Simulation summary

formula	symmetry	functional	result
Na2 O1 Se1	#157	MACE-MPA-0 (machine-learned potential)	cell volume V (Z = 3) 243.6 Å³
Cu9Ag	P4/mmm	r2SCAN	cell volume V 120.6 Å³; number of formula units Z 1
NiGe2	Cmce	PBEsol	cell volume V 352.6 Å³; number of formula units Z 8
SrPbSnO4	Cmcm	r2SCAN	cell volume V (28 atoms) 421.4 Å³; volume per atom 15.05 Å³
Al2 Ga1 In5 N4 P4	#6	PBEsol	cell volume V 292.0 Å³; number of formula units Z 1
cubic SrF2	Fm-3m	PBEsol	cell volume V (12 atoms) 191.8 Å³
Ti2VGe6	C222	AM05	cell volume V (Z = 2) 270.8 Å³
BSb	F-43m	r2SCAN	cell volume V (8 atoms) 144.6 Å³
B2 C2 Cd3 Sn3	#187	PBE	cell volume V 183.6 Å³; number of formula units Z 1
Ga3AlP3Sb	R3m	PBEsol	cell volume V (hexagonal axes) 531.9 Å³; number of atoms in the cell 24; volume per atom 22.16 Å³
Mg1 Pd5 Pt1 Sc1	#24	MACE-MPA-0 (machine-learned potential)	cell volume V 515.8 Å³; number of formula units Z 4
Ag1 La1 O3	#62	r2SCAN	cell volume V (Z = 4) 285.0 Å³